DFT results

LaSb2O4Br (P4/mmm) by vdW-DF-cx => lowest optical phonon at the zone centre (negative if imaginary) 66.26 cm⁻¹
C7H10Cl3NO4 (P31) by r²SCAN+rVV10 shifted to the HSE06 gap => refractive index at long wavelengths 1.63, electronic permittivity 2.66, refractive index at 589 nm 1.65, birefringence at long wavelengths 0.036, birefringence at 589 nm 0.037, Abbe number 57